DFT results

HfZr3O8 in Cmmm was studied in DFT-PBEsol, where its unit-cell volume (24 atoms) equals 303.6 Å³.